1. Ca(N₂H₄)₂(BH₄)₂ [C2/m]: r²SCAN+rVV10 modulus of rigidity (G) 9.4 GPa, Young's modulus of elasticity 24.4 GPa, Poisson ratio (ν) 0.30, mass density 1.24 g/cm³, bulk modulus B 20.6 GPa, elastic anisotropy (universal index) 0.72